Calculated properties

PBEsol+DMFT run on Zr3Ti3Sn2Pb in P-62m finished: electronic heat capacity coefficient γ = 18.225 mJ/(mol K²)
DFT (r2SCAN) run on T′-lanthanum cuprate (La2CuO4) in #139 finished: vibrational entropy (50 K) = 10.5 J/(mol K), vibrational entropy (100 K) = 42.7 J/(mol K), vibrational entropy (200 K) = 112.7 J/(mol K), vibrational entropy (298 K) = 168.0 J/(mol K), vibrational entropy (600 K) = 280.0 J/(mol K), vibrational entropy (1000 K) = 366.8 J/(mol K)